DFT results

## Cs2AuCuTe2 (C2/m, #12)
r2SCAN meta-GGA results
electron band mass: 0.34 mₑ

## Fr2KAuF6 (Fm-3m, #225)
r2SCAN shifted to the HSE06 gap results
n_∞: 1.63
optical dielectric constant: 2.66
RI at 589 nm: 1.66
V-number: 24
direct absorption onset at α = 1 μm⁻¹: 3.08 eV
theoretical E_onset − E_g: 0.00 eV